{"compound": "Cu2ZnCdV2O8", "space_group": "C2/m", "method": "PBEsol", "unit cell volume (28 atoms) [Å³]": 322.7}
{"compound": "KLaRu2O6", "space_group": "P4/mmm", "method": "PBEsol", "unit cell volume (10 atoms) [Å³]": 119.2}
{"compound": "Ba2Cu2CoO2Se2", "space_group": "I4/mmm", "method": "HSE06", "volume of the conventional unit cell (Z = 2) [Å³]": 335.1}
{"compound": "AlBr3", "space_group": "P21/c", "method": "revPBE+D3", "cell volume V (16 atoms) [Å³]": 509.6}